Simulation summary

intermetallic Ca2AgSn (Amm2) by PET-OMAD-S (machine-learned potential) => conventional cell volume 216.2 Å³, number of atoms in the cell 8
intermetallic Rh4Cu (I4/m) by PET-MAD-S 1.6 (machine-learned potential) => unit-cell volume (10 atoms) 133.5 Å³, volume per atom 13.35 Å³
vanadium aluminum nitride V3Al2N (P4132) by r²SCAN => cell volume V 286.5 Å³, number of atoms in the cell 24
SnSiO4 (P-3m1) by rigid-ion Morse (force field) => cell volume 267.4 Å³, number of formula units Z 2
nickel tantalum oxide NiTaO4 (I-4m2) by PET-OMat-S (machine-learned potential) (remark: doubtful: it relaxed to a cell whose proportions differ from the given one's by over 8%) => unit-cell volume 148.2 Å³, number of atoms in the cell 12, volume per atom 12.35 Å³
chalcopyrite CuGaS2 by HSE06+D3 => cell volume V (16 atoms) 291.0 Å³, volume per atom 18.19 Å³
ordered GaP0.75As0.25 (R3m) by LDA => unit-cell volume (hexagonal axes, 24 atoms) 484.4 Å³, volume per atom 20.18 Å³
intermetallic W11Ru (Immm) by SOGGA => cell volume V (Z = 2) 371.1 Å³
MgV2O5 (Cmcm) by Hartree-Fock => unit cell volume (32 atoms) 405.8 Å³
Sn2NbSiS6 (P1) by r2SCAN+rVV10 => cell volume 946.0 Å³, number of atoms in the cell 40, volume per atom 23.65 Å³
cesium copper manganese iodide Cs2CuMnI6 (I4/mmm) by SevenNet-0 (machine-learned potential) => cell volume (Z = 2) 853.5 Å³
intermetallic HfAuAl (P63/mmc) by GGA-PBEsol => unit cell volume (6 atoms) 106.2 Å³